Y3GaN4 (space group P3m1) by DFT (PBE) -> unit cell volume 133.0 Å³, number of atoms in the cell 8, volume per atom 16.62 Å³
TaNbGe (space group Fmmm) by DFT (r2SCAN) -> unit cell volume 405.2 Å³, number of atoms in the cell 24
Cs2PtI6 (space group Fm-3m) by PET-MAD-S 1.6 (machine-learned potential) -> unit cell volume (Z = 4) 1526 Å³
ScY3C2 (space group C2/m) by r2SCAN+rVV10 -> unit cell volume 519.8 Å³, number of atoms in the cell 24